DFT results

Q: What does DFT-LDA give for a two-dimensional structure of CdBr2 (+2% uniaxial strain in its plane, at right angles to a shortest lattice vector, other dimensions held)?
A: The ionization energy is 7.46 eV.

Task: estimate the MACE-MPA-0 (machine-learned potential) result for monoclinic In2B5N4As3 [Cm, #8].
Answer: lowest optical phonon at the zone centre (negative if imaginary) 36.52 cm⁻¹